CoSnCl5F (space group P1) by PET-OMat-S (machine-learned potential) → cell volume 180.6 Å³, number of formula units Z 1
Pr3AsO6 (space group Cmc21, no. 36) by r2SCAN meta-GGA → unit cell volume (40 atoms) 657.6 Å³, volume per atom 16.44 Å³
Ba2Sc4HfZrO12 (space group Pm, no. 6) by MACE-MPA-0 (machine-learned potential) → cell volume 261.4 Å³, number of formula units Z 1
Sc2Zn (space group Pnma, no. 62) by r2SCAN meta-GGA → volume of the conventional unit cell (Z = 4) 245.3 Å³